{"formula": "LaIrGe", "sg": "I41md", "xc": "GGA-PBEsol", "cell volume (12 atoms) [Å³]": 265.4}
{"formula": "Ge2Sn3ZnO6", "sg": "P4mm", "xc": "r²SCAN+rVV10", "unit cell volume [Å³]": 188.2, "number of atoms in the cell": 12, "volume per atom [Å³]": 15.68}
{"formula": "MgCo2Sn", "sg": "Fm-3m", "xc": "r²SCAN", "conventional cell volume (16 atoms) [Å³]": 229.8}
{"formula": "LaPO4", "sg": "P21/c", "xc": "r²SCAN", "unit cell volume (24 atoms) [Å³]": 308.6}
{"formula": "MnTi2F9", "sg": "C2/m", "xc": "r²SCAN+U", "unit cell volume [Å³]": 372.0, "number of formula units Z": 2}
{"formula": "SrMoSiN4", "sg": "I-4", "xc": "GGA-PBE", "volume of the conventional unit cell [Å³]": 232.3, "number of formula units Z": 2, "volume per atom [Å³]": 16.59}
{"formula": "In2GaAs2Sb", "sg": "Cm", "xc": "GGA-PBEsol", "cell volume (Z = 2) [Å³]": 338.4}
{"formula": "BaPb3Se4", "sg": "P4/mmm", "xc": "GGA-PBEsol", "conventional cell volume (Z = 1) [Å³]": 241.4}